DFT results

rhombohedral Nb$_3$O$_{24}$P$_6$Zr [R3, No. 146]; r2SCAN; ΔH$_f$ -2.70 eV per atom
tetragonal AuY$_2$Zn [P4/mmm, No. 123]; PBEsol; ΔH$_f$ -0.62 eV per atom